compound & symmetry & method & result \\
\hline
ScMgZn10 & Pmmm & r2SCAN & elastic stiffness C11 192 GPa; elastic stiffness C12 49.2 GPa; elastic stiffness C13 44.0 GPa; elastic stiffness C22 156 GPa; elastic stiffness C23 51.3 GPa; elastic stiffness C33 152 GPa \\
triclinic C$_{15}$H$_{12}$CdN$_{4}$O$_{4}$ & P$\bar{1}$ & r2SCAN+rVV10 & elastic stiffness C45 6.1 GPa; elastic stiffness C46 2.5 GPa; elastic stiffness C56 5.5 GPa \\
monoclinic Sr$_{2}$Ca$_{2}$Mn$_{3}$TiO$_{12}$ & Pm & r2SCAN+U & elastic stiffness C46 -0.2 GPa \\
SrMnRuGe2 & I-4m2 & r2SCAN & elastic stiffness C11 148 GPa; elastic stiffness C12 57.3 GPa; elastic stiffness C13 51.3 GPa; elastic stiffness C33 93.9 GPa; elastic stiffness C44 64.6 GPa; elastic stiffness C66 60.4 GPa \\
triclinic C$_{7}$H$_{7}$N$_{5}$O$_{2}$S & P$\bar{1}$ & r2SCAN+rVV10 & elastic stiffness C11 23.8 GPa; elastic stiffness C12 5.0 GPa; elastic stiffness C13 8.6 GPa; elastic stiffness C22 35.9 GPa; elastic stiffness C23 3.1 GPa; elastic stiffness C33 24.5 GPa \\
rhombohedral La$_{2}$Mg$_{3}$Zn$_{3}$ & R3m & r2SCAN & elastic stiffness C11 93.9 GPa; elastic stiffness C12 33.2 GPa; elastic stiffness C13 25.7 GPa; elastic stiffness C33 98.8 GPa; elastic stiffness C44 29.9 GPa; elastic stiffness C14 -4.6 GPa \\
tetragonal Sr$_{2}$RuCu$_{3}$Ge$_{4}$ & P$\bar{4}$m2 & r2SCAN & elastic stiffness C11 141 GPa; elastic stiffness C12 48.4 GPa; elastic stiffness C13 64.6 GPa; elastic stiffness C33 132 GPa; elastic stiffness C44 52.3 GPa; elastic stiffness C66 35.1 GPa \\
tetragonal Nb$_{2}$MoRu & P4/mmm & r2SCAN & elastic stiffness C11 428 GPa; elastic stiffness C12 151 GPa; elastic stiffness C13 138 GPa; elastic stiffness C33 438 GPa; elastic stiffness C44 79.7 GPa; elastic stiffness C66 75.8 GPa \\
orthorhombic Ba$_{5}$RhBi$_{2}$ & Pbam & r2SCAN+rVV10 & elastic stiffness C11 35.4 GPa; elastic stiffness C12 16.6 GPa; elastic stiffness C13 23.0 GPa; elastic stiffness C22 51.0 GPa; elastic stiffness C23 21.1 GPa; elastic stiffness C33 56.4 GPa \\
monoclinic Tb$_{8}$Rh$_{5}$C$_{12}$ & C2/m & r2SCAN & elastic stiffness C11 249 GPa; elastic stiffness C12 60.9 GPa; elastic stiffness C13 108 GPa; elastic stiffness C22 186 GPa; elastic stiffness C23 67.4 GPa; elastic stiffness C33 204 GPa \\
ZnSe2O5 & C2/c & r2SCAN & elastic stiffness C46 7.3 GPa \\
cubic WO$_{3}$ & Im$\bar{3}$ & r2SCAN & elastic stiffness C11 200 GPa; elastic stiffness C12 -32.3 GPa; elastic stiffness C44 75.1 GPa \\